First-principles data

| Compound | Symmetry | Theory | Result |
|---|---|---|---|
| BK₃P₂ | C2/c, #15 | DFT (r2SCAN) | unit-cell volume (Z = 4) 695.3 Å³ |
| BaCuPdSi | R3m, #160 | PET-MAD-S 1.6 (machine-learned potential) | unit-cell volume (hexagonal axes) 266.3 Å³; number of formula units Z 3; volume per atom 22.20 Å³ |
| AlNi₂Sn₂ | P3̄m1, #164 | HSE12s | unit-cell volume 81.39 Å³; number of formula units Z 1 |
| AlSi₂Y₂ | Immm, #71 | PET-MAD-S 1.6 (machine-learned potential) | unit-cell volume (10 atoms) 202.9 Å³ |
| mercury sulfide | P6₃mc, #186 | rVV10 | unit-cell volume 327.8 Å³; number of formula units Z 6 |
| CCd₂Sc₂ | R3̄m, #166 | DFT (PBEsol) | unit-cell volume (hexagonal axes, 15 atoms) 276.1 Å³ |
| CaCoMnSi₂ | I4̄m2, #119 | DFT (r2SCAN) | unit-cell volume (10 atoms) 158.2 Å³; volume per atom 15.82 Å³ |
| HfPtSe₆Sn | P3m1, #156 | r²SCAN+D3(BJ) | unit-cell volume (Z = 1) 218.4 Å³ |
| TaMnFeGa | F-43m | DFT (r2SCAN) | unit-cell volume (16 atoms) 227.0 Å³ |
| B2 barium oxide | - | DFT (PBEsol) | unit-cell volume (Z = 1) 35.80 Å³ |
| orthorhombic antimony selenide | Pnma, #62 | r²SCAN+rVV10 | unit-cell volume 556.0 Å³; number of atoms in the cell 20 |
| Al₅La₇Th₈ | P4/m, #83 | DFT (r2SCAN) | unit-cell volume (Z = 1) 594.2 Å³; volume per atom 29.71 Å³ |